crystal & symmetry & functional & result \\
\hline
Al$_{17}$O$_{21}$N$_3$ & P1, #1 & DFT-r2SCAN & Bader partial charge averaged over Al sites 2.57 e; Bader partial charge averaged over O sites -1.73 e; Bader partial charge averaged over N sites -2.43 e \\
ordered K$_2$NaAs$_{0.5}$P$_{0.5}$ & P-6m2, #187 & r2SCAN+rVV10 & electron DOS effective mass 0.17 m_0; conduction-band effective DOS at 300 K 1.7e+18 cm^-3; splitting between the lowest and second-lowest conduction bands 2.14 eV; hole mass 2.8 m_0; m$_h$* (DOS) 4.3 m_0; effective density of states in the valence band at 300 K 2.2e+20 cm^-3 \\
Sc8CoCu2 & C2/m & DFT-r2SCAN & elastic tensor component C$_{11}$ 111 GPa; elastic tensor component C$_{12}$ 44.5 GPa; elastic tensor component C$_{13}$ 51.7 GPa; elastic tensor component C$_{22}$ 129 GPa; elastic tensor component C$_{23}$ 46.5 GPa; elastic tensor component C$_{33}$ 119 GPa \\
C17H17FO2 & P-1 & r2SCAN+rVV10 & theoretical E$_g$ (direct) 2.77 eV \\